DFT results

La2YMgFe [P4/mmm] by DFT (r2SCAN) -> Vzz(La) 23.5 ×10²¹ V/m², EFG asymmetry parameter η at the La site 0.51, size of the La NMR quadrupolar coupling CQ 117 MHz, highest ν_NQR(La) 24.4 MHz, Vzz(Y) -10.2 ×10²¹ V/m², EFG asymmetry parameter η at the Y site 0.00
Fr2Cd2Te2S [C2/m] by r2SCAN+rVV10 -> Vzz(S) 13.6 ×10²¹ V/m², EFG asymmetry parameter η at the S site 0.10, size of the S NMR quadrupolar coupling CQ 22.8 MHz, highest ν_NQR(S) 11.4 MHz
Ce2Pt8P [Amm2] by DFT (r2SCAN) -> Vzz(P) 3.56 ×10²¹ V/m², EFG asymmetry parameter η at the P site 0.15
Cs2SnSe3 [C2/m] by r2SCAN+rVV10 -> Vzz(Sn) -12.9 ×10²¹ V/m², EFG asymmetry parameter η at the Sn site 0.81
MgCoB [P4/nmm] by DFT (r2SCAN) -> Vzz(Mg) -1.15 ×10²¹ V/m², EFG asymmetry parameter η at the Mg site 0.00, size of the Mg NMR quadrupolar coupling CQ 5.55 MHz, highest ν_NQR(Mg) 1.67 MHz, Vzz(Co) 2.26 ×10²¹ V/m², EFG asymmetry parameter η at the Co site 0.00
Pu2Cl8F [P-1] by r2SCAN+rVV10 -> Vzz(F) 8.93 ×10²¹ V/m², EFG asymmetry parameter η at the F site 0.34
SrLaMo2O8 [I-4] by r2SCAN+U -> Vzz(Sr) -3.91 ×10²¹ V/m², EFG asymmetry parameter η at the Sr site 0.00, size of the Sr NMR quadrupolar coupling CQ 28.8 MHz, highest ν_NQR(Sr) 4.80 MHz, Vzz(La) 4.64 ×10²¹ V/m², EFG asymmetry parameter η at the La site 0.00
K2Sc2UTe6 [C2/m] by r2SCAN+rVV10 -> Vzz(K) -1.05 ×10²¹ V/m², EFG asymmetry parameter η at the K site 0.16, size of the K NMR quadrupolar coupling CQ 1.53 MHz, highest ν_NQR(K) 0.769 MHz, Vzz(Sc) -0.35 ×10²¹ V/m², EFG asymmetry parameter η at the Sc site 0.03
FrRb2PdF5 [P4/mbm] by DFT (r2SCAN) -> Vzz(Fr) -15.8 ×10²¹ V/m², EFG asymmetry parameter η at the Fr site 0.00, Vzz(Rb) -4.72 ×10²¹ V/m², EFG asymmetry parameter η at the Rb site 0.59, size of the Rb NMR quadrupolar coupling CQ 15.2 MHz, highest ν_NQR(Rb) 8.05 MHz
ErNiB4 [Pbam] by DFT (r2SCAN) -> Vzz(Ni) 2.98 ×10²¹ V/m², EFG asymmetry parameter η at the Ni site 0.30, size of the Ni NMR quadrupolar coupling CQ 11.7 MHz, highest ν_NQR(Ni) 5.92 MHz
VMn4Ru [C2] by DFT (r2SCAN) -> Vzz(V) 0.85 ×10²¹ V/m², EFG asymmetry parameter η at the V site 0.83, size of the V NMR quadrupolar coupling CQ 1.07 MHz, highest ν_NQR(V) 0.213 MHz, Vzz(Ru) 3.32 ×10²¹ V/m², EFG asymmetry parameter η at the Ru site 0.11
Cs2MgU2Se6 [C2/m] by r2SCAN+rVV10 -> Vzz(Cs) -12.4 ×10²¹ V/m², EFG asymmetry parameter η at the Cs site 0.04, size of the Cs NMR quadrupolar coupling CQ 1.03 MHz, highest ν_NQR(Cs) 0.220 MHz, Vzz(Mg) -0.16 ×10²¹ V/m², EFG asymmetry parameter η at the Mg site 0.47
Cs2RbLaCl6 [C2/m] by r2SCAN+rVV10 -> Vzz(Cs) -4.38 ×10²¹ V/m², EFG asymmetry parameter η at the Cs site 0.66, size of the Cs NMR quadrupolar coupling CQ 0.363 MHz, highest ν_NQR(Cs) 0.074 MHz, Vzz(Rb) -3.08 ×10²¹ V/m², EFG asymmetry parameter η at the Rb site 0.47
Ca3Pt6Si2 [Im-3m] by DFT (r2SCAN) -> Vzz(Ca) 4.34 ×10²¹ V/m², EFG asymmetry parameter η at the Ca site 0.00, size of the Ca NMR quadrupolar coupling CQ 4.28 MHz, highest ν_NQR(Ca) 0.917 MHz, Vzz(Si) 3.88 ×10²¹ V/m², EFG asymmetry parameter η at the Si site 0.00
Li6CoCl8 [Fm-3m] by r2SCAN+U -> Vzz(Li) 0.00 ×10²¹ V/m², Vzz(Co) 8.73 ×10²¹ V/m², EFG asymmetry parameter η at the Co site 0.00, size of the Co NMR quadrupolar coupling CQ 88.7 MHz, highest ν_NQR(Co) 19.0 MHz
NbTeSe [R3m] by r2SCAN+rVV10 -> Vzz(Se) -2.72 ×10²¹ V/m², EFG asymmetry parameter η at the Se site 0.00